DFT results

r2SCAN+rVV10 gives C11H14N4O9 (space group P21, monoclinic) an energy above hull (E_hull) of 432 meV atom⁻¹, an E_coh per atom of 4.59 eV/atom and a ρ_calc of 1.68 g cm⁻³.
r2SCAN+U gives NaLuCu6O8 (space group Pm-3, cubic) a site magnetic moment (max.) of 0.60 μB, a magnetisation μ_0M of 0.00 T and an energy change from FM to the most stable non-FM ordering of -70 meV per magnetic atom.
r2SCAN predicts that W2FeB2 (space group Immm, orthorhombic) has a volume of 10.3 A^3/atom.
r2SCAN shifted to the HSE06 gap gives CaLuAgS3 (space group C2/m, monoclinic) a theoretical onset energy in excess of the band gap E_g of 1.02 eV, an absorption threshold for vertical transitions at α = 10 μm⁻¹ of 3.71 eV, a direct absorption coefficient at 589 nm of 0.10 per μm and a η_max of an ideal 0.5 μm thick solar cell (direct transitions only) of 8.7 %.